Calculated properties

Crystal  Symmetry  Method  Result
Hg2Zn3Se4Te  R3m  Stillinger-Weber (force field)  cell volume (hexagonal axes, 30 atoms) 778.2 Å³; volume per atom 25.94 Å³
Ta2NbAl6  C222  DFT (LDA)  cell volume (Z = 2) 291.9 Å³; volume per atom 16.21 Å³
PtPdAgIn  Pmmm  optPBE-vdW  cell volume (Z = 1) 69.33 Å³
KIr(SO4)2  C2/m  hybrid DFT (HSE06)  cell volume 334.3 Å³; number of formula units Z 2
Co3Si4  C2/m  hybrid DFT (HSE06)  cell volume (Z = 2) 170.3 Å³
BaAl4  I4/mmm  PET-OMAD-S (machine-learned potential)  cell volume 229.4 Å³; number of atoms in the cell 10; volume per atom 22.94 Å³
SnPbGe2  Cc  SevenNet-0 (machine-learned potential)  cell volume (32 atoms) 1024 Å³
Sn2GeRuS4  Cc  DFT (r2SCAN)  cell volume (32 atoms) 694.7 Å³